PBEsol+DMFT gives BaRh3Zn2 (P6/mmm) (-2.4% biaxial strain in the (0001) plane) a Sommerfeld parameter γ of 13.584 mJ/(mol K²). PBEsol+DMFT predicts that MoSn$_{2}$Se$_{3}$Te$_{3}$ (No. 156) has a Sommerfeld parameter γ of 7.848 mJ/(mol K²). PBEsol+DMFT gives the (100) surface of FeTi2Si2 (P4/mbm) (12.0 Å film) a Sommerfeld parameter γ of 30.895 mJ/(mol K²). PBEsol+DMFT gives Co$_{2}$Ga$_{2}$Ge (cobalt gallium germanide) (No. 164) (+1% (0001) biaxial strain) a Sommerfeld parameter γ of 10.275 mJ/(mol K²). PBEsol+DMFT gives a (100)-oriented intermetallic WMo$_{2}$Co$_{2}$ surface (No. 107) (film 10.8 angstroms in thickness) a Sommerfeld parameter γ of 38.295 mJ/(mol K²). PBEsol+DMFT predicts that zircon-type HoCrO$_{4}$ has a Sommerfeld parameter γ of 43.434 mJ/(mol K²). PBEsol+DMFT predicts that MgRuIrGe (magnesium ruthenium iridium germanide) (No. 216) has a Sommerfeld parameter γ of 2.928 mJ/(mol K²). PBEsol+DMFT gives intermetallic CrIr$_{3}$ (No. 221) a Sommerfeld parameter γ of 17.660 mJ/(mol K²).